B1 Cu6 Mg2 in Fm3̄m, #225; BEEF-vdW; unit cell volume 476.4 Å³; number of atoms in the cell 36; volume per atom 13.23 Å³
As2 P1 Ta2 in Cm, #8; PBEsol; unit-cell volume (Z = 4) 356.1 Å³
GaB4P4Sb in I-4; rSCAN; volume of the unit cell (Z = 2) 285.8 Å³
RaCuTe2O7 in Ama2; r2SCAN+U; unit cell volume (Z = 4) 639.3 Å³
Al5 As2 P1 Sb2 in Imm2, #44; PBEsol; unit cell volume 493.9 Å³; number of formula units Z 2; volume per atom 24.69 Å³
Ag5Br6 in C2/m; r2SCAN+rVV10; cell volume V 540.1 Å³; number of formula units Z 2
As2 Au3 Cs3 in R3̄m, #166; r²SCAN; unit-cell volume (hexagonal axes) 811.2 Å³; number of atoms in the cell 24; volume per atom 33.80 Å³
Pb3 S3 Se1 Sn1 in R3m, #160; PET-OMAD-S (machine-learned potential); unit cell volume (hexagonal axes, Z = 3) 619.9 Å³
Hf3 In2 Ir2 Mg1 Ni1 in Amm2, #38; r2SCAN+rVV10; cell volume V (18 atoms) 319.1 Å³
barium chloroarsenate apatite; r²SCAN; conventional cell volume (42 atoms) 752.6 Å³
Hg3 Mg2 S6 Zn1 in P3m1, #156; HSE06; volume of the unit cell (Z = 1) 286.5 Å³
Al3 Ga2 N6 Y1 in P3m1, #156; PBEsol; cell volume V 142.4 Å³; number of atoms in the cell 12